YP6 (No. 221) by LDA => formation energy 0.87 eV per atom
Ti3Ge (No. 82) by r²SCAN (remark: the magnetic order is undecided) => largest atomic moment 0.39 μB, magnetisation 0.00 T, size of the spin polarisation at Fermi level 0.0 %, lead of parallel spins over the best other order -3 meV per magnetic atom
δ′-NbN (P63/mmc), +2% biaxial strain in the (0001) plane, other dimensions held by GGA-PBEsol (remark: without LO-TO splitting) => highest zone-center phonon 628 cm⁻¹
PtFeSi (No. 62) by r²SCAN => magnetic moment 0.00 μB per atom